First-principles data

La5Si2As (I4/mcm); r²SCAN; saturation magnetisation μ_0M_s 0.094 T; spin polarization of the density of states at the Fermi level 37 %
intermetallic Sc14ZrAl (No. 38); r²SCAN; saturation magnetisation μ_0M_s 0.043 T; spin polarization of the density of states at the Fermi level -14 %
intermetallic AcCd (No. 221); r²SCAN; saturation magnetisation μ_0M_s 0.044 T; spin polarization of the density of states at the Fermi level 29 %
CrFe2Rh (I-4m2); r²SCAN; saturation magnetisation μ_0M_s 0.70 T; spin polarization of the density of states at the Fermi level -39 %